Simulation summary

CaBi2O3(TeO3) (#146)
functional: r²SCAN
average atomic basin volume of calcium from Bader analysis: 12.4 Å3
average atomic basin volume of bismuth from Bader analysis: 20.2 Å3
average atomic basin volume of tellurium from Bader analysis: 16.9 Å3
average atomic basin volume of oxygen from Bader analysis: 14.8 Å3

C20H22N2O10 (#2)
functional: r2SCAN+rVV10
average atomic basin volume of carbon from Bader analysis: 8.7 Å3
average atomic basin volume of hydrogen from Bader analysis: 4.0 Å3
average atomic basin volume of oxygen from Bader analysis: 17.2 Å3
average atomic basin volume of nitrogen from Bader analysis: 13.5 Å3

Rh4IrPt3 (C2/m)
functional: r²SCAN
average atomic basin volume of rhodium from Bader analysis: 13.3 Å3
average atomic basin volume of iridium from Bader analysis: 15.0 Å3
average atomic basin volume of platinum from Bader analysis: 15.5 Å3

PbCdTeO6 (#163)
functional: r²SCAN
average atomic basin volume of lead from Bader analysis: 14.0 Å3
average atomic basin volume of cadmium from Bader analysis: 15.0 Å3
average atomic basin volume of tellurium from Bader analysis: 8.6 Å3
average atomic basin volume of oxygen from Bader analysis: 13.8 Å3